[r2SCAN] rhombohedral Ba3Gd2La2O9 (R3): magnetic moment per formula unit = 0.00 μB
[HSE06] A15 Cr3Ir (remark: in its own antiferromagnetic order): magnetic moment per formula unit = 0.00 μB